Simulation summary

compound  method  remark  ideal work of separation [J m-2]  metal–substrate work of adhesion W<sub>a</sub> (not exceeding 2σ_metal) [J m-2]  contact angle (CA) [degrees]
Au(111) in contact with rock salt-type BaO(001)  r²SCAN+rVV10  this method failed a lab check: a work of adhesion's change between two substrates  0.800  0.801  110